Computed values

Al1 Au2 Ba6 (Immm) was studied in DFT-r2SCAN, where its nearest neighbours (Au–Au) equals 2.94 Å, its nearest neighbours (Ba–Au) equals 3.30 Å and its nearest neighbours (Ba–Al) equals 3.59 Å.

Li4 N6 Si1 Sn1 Sr3 (Cm) was studied in DFT-PBEsol, where its electron effective mass equals 0.33 m_e.

Within r2SCAN shifted to the HSE06 gap, 1:2 ordered perovskite Ba3MgNb2O9 is found to have an onset of direct absorption at 1 per μm of 4.64 eV, a computed onset above band gap of 0.37 eV, an onset of direct absorption at 10 per μm of 4.92 eV, a direct absorption at 589 nm of 0.00 per μm and an efficiency of an ideal solar cell 0.5 μm thick by direct absorption of 0.0 %.

La2UPuN4 (P2/m) was studied in DFT-r2SCAN, where its formation energy equals -1.60 eV/atom.

Within DFT-r2SCAN, O6 Os1 Sr2 Y1 (P21/c) (at 300 K) is found to have a frequency below which heat is carried in 100 nm grains (50%) of 68 cm-1 and a frequency below which heat is carried in 100 nm grains (90%) of 196 cm-1.

A random alloy of Ti0.5Ta0.5Fe2 (P63/mmc) was studied in DFT-r2SCAN, where its mixing energy equals 6.8 meV/atom, its interaction parameter equals 0.082 eV per shared site, its net spin moment equals 1.27 μB/atom, its density equals 9.36 g/cm³ and its volume above Vegard's law equals -0.2 %.

Within DFT-r2SCAN, the Bi2 O6 Se1(011) surface (Ccce) (terminated by O over Bi) is found to have an outer atoms move out from slab middle (O) of -0.03 Å.

Within DFT-r2SCAN, Sn-119 Mossbauer data on Mn5 Sn1 (Cmmm) is found to have an isomer shift against CaSnO3 or SnO2 (Sn) of 1.57 mm/s, a quadrupole splitting (Sn) of -0.17 mm/s, a field gradient Vzz (Sn) of 1.95 ×10²¹ V/m² and a field gradient's asymmetry (Sn) of 0.47.

Within r2SCAN + SOC, TaCr2B6 (P6/mmm) is found to have an orbital moments (spins along c, Cr) of 0.023 μB.

Sn-119 Mossbauer data on Pd8 Se1 Sn2 (C2/m) was studied in DFT-r2SCAN, where its isomer shift against CaSnO3 or SnO2 (Sn) equals 1.48 mm/s, its quadrupole splitting (Sn) equals 0.55 mm/s, its field gradient Vzz (Sn) equals -6.15 ×10²¹ V/m² and its field gradient's asymmetry (Sn) equals 0.69.

Within r2SCANh, Ca4 Ni1 O6 (R-3c) is found to have a computed smallest direct gap of 2.629 eV.

a-AlHfSrOx (Al:Hf:Sr = 77:17:6) was studied in r2SCAN+rVV10 (remark: a learned potential made the glass), where its density equals 4.66 g/cm³.

B2 Mn5 V1 W2 (P4/mbm) was studied in DFT-r2SCAN, where its states at Fermi level with spin-orbit coupling equals 0.49 per eV per atom and its cohesive energy with spin-orbit coupling equals 4.99 eV/atom.

Within r2SCAN+U+rVV10, Cl6 Mn1 Pu1 Tl1 (P-31c) is found to have a volume of 30.2 Å³/atom.

monoclinic Al2O3(100) on BaSrTi2O6(110) [perovskite (100)] was studied in r2SCAN+rVV10, where its work of separation equals 1.90 J/m², its shortest distance across equals 1.97 Å and its interface dipole equals 0.65 eV.

Al1 Mn1 Ni14 (P4/mmm) was studied in DFT-r2SCAN, where its field gradient Vzz (Mn) equals -0.43 ×10²¹ V/m², its field gradient's asymmetry (Mn) equals 0.00, its quadrupole coupling size (Mn) equals 3.40 MHz, its highest NQR line (Mn) equals 1.02 MHz, its field gradient Vzz (Al) equals -0.12 ×10²¹ V/m² and its field gradient's asymmetry (Al) equals 0.00.